compound, symmetry, theory, remark, result
Ge2ZnO2Cl2, C2/m, r2SCAN+rVV10, -, unit cell volume (14 atoms) 242.2 Å³
Sn3GeTe4, P2/c, GGA-PBEsol, -, unit cell volume 475.4 Å³; number of formula units Z 2
CsCl-type Mg0.5Hg0.5, -, r2SCAN meta-GGA, -, unit cell volume (2 atoms) 40.84 Å³; volume per atom 20.42 Å³
GeS2, Pnnm, PET-OMat-S (machine-learned potential), -, unit-cell volume 136.3 Å³; number of formula units Z 2; volume per atom 22.71 Å³
Ga3AlN4, Cm, GFN1-xTB (tight binding), -, volume of the conventional unit cell 204.8 Å³; number of formula units Z 2
Ti3V2N4, C2/m, r2SCAN+D3(BJ)-ATM, -, unit-cell volume (18 atoms) 178.0 Å³; volume per atom 9.890 Å³
BeCN2, Fddd, r2SCAN meta-GGA, -, unit-cell volume (Z = 16) 757.8 Å³
brizziite (NaSbO3), -, r2SCAN meta-GGA, -, cell volume V (hexagonal axes) 388.8 Å³; number of formula units Z 6; volume per atom 12.96 Å³
TlSr2SbO6, P21/c, r2SCAN meta-GGA, -, unit cell volume (Z = 2) 280.4 Å³
In3As2Sb, P3m1, GGA-PBEsol, -, unit cell volume (6 atoms) 181.7 Å³; volume per atom 30.28 Å³
Na2MnO3, C2/m, GGA-PBEsol, not the ground state, volume of the conventional unit cell 247.7 Å³; number of formula units Z 4
MgGaAlO4, R3m, vdW-DF-cx, -, "unit cell volume (hexagonal axes, 21 atoms) 218.7 Å³; volume per atom 10.42 Å³"
cubic TiS2, -, r2SCAN meta-GGA, -, unit cell volume 943.8 Å³; number of atoms in the cell 48
GaAlNP, Pmc21, GGA-PBEsol, -, volume of the unit cell (8 atoms) 120.4 Å³; volume per atom 15.05 Å³
Mg3Zn2S3Se2, R3m, r2SCAN meta-GGA, -, "volume of the unit cell (hexagonal axes, 30 atoms) 682.6 Å³"
Rh4AuMg3, I41/amd, r2SCAN meta-GGA, -, unit cell volume (Z = 4) 477.5 Å³; volume per atom 14.92 Å³
ZrAgSi2, P4/nmm, PET-OMat-S (machine-learned potential), -, volume of the conventional unit cell 136.8 Å³; number of atoms in the cell 8
alpha-CsSO2F, -, r2SCAN meta-GGA, -, cell volume (Z = 4) 422.0 Å³; volume per atom 21.10 Å³
Rh2BiSb, Amm2, r2SCAN+rVV10, -, conventional cell volume (8 atoms) 151.6 Å³; volume per atom 18.95 Å³
Zn3WN4, I-42m, r2SCAN meta-GGA, -, volume of the unit cell 195.1 Å³; number of formula units Z 2
HgZn3Se2Te2, Pm, GGA-PBEsol, -, cell volume 213.0 Å³; number of formula units Z 1
dhcp Pd, -, r2SCAN meta-GGA, -, cell volume 60.02 Å³; number of atoms in the cell 4; volume per atom 15.00 Å³
Na2ThP2, P-3m1, PBEsol+SOC, -, unit cell volume (Z = 1) 120.0 Å³; volume per atom 23.99 Å³
FeSi-type RuSi, P213, GGA-PBE, -, volume of the conventional unit cell 106.3 Å³; number of atoms in the cell 8
GdPdPt3, C2, r2SCAN meta-GGA, -, volume of the conventional unit cell (Z = 6) 538.8 Å³
Mg3ZnN2O, P4/mmm, GGA-PBEsol, -, volume of the unit cell 77.78 Å³; number of formula units Z 1; volume per atom 11.11 Å³
TlBa4Pb2InO12, R-3, r2SCAN+rVV10, -, volume of the unit cell (hexagonal axes) 921.0 Å³; number of atoms in the cell 60
HfRuN2, P-6m2, GGA-PBEsol, -, volume of the unit cell 42.81 Å³; number of formula units Z 1
Hf2Si, I4/mcm, r2SCAN+SOC, -, unit-cell volume (Z = 4) 221.8 Å³; volume per atom 18.49 Å³
Ti6SnPb, Amm2, HISS, -, volume of the unit cell (16 atoms) 283.0 Å³
PtAuPbBi, P3m1, r2SCAN meta-GGA, -, unit cell volume (4 atoms) 96.80 Å³
C20H11F2NO2, P-1, r2SCAN+rVV10, -, cell volume (Z = 2) 707.0 Å³; volume per atom 9.820 Å³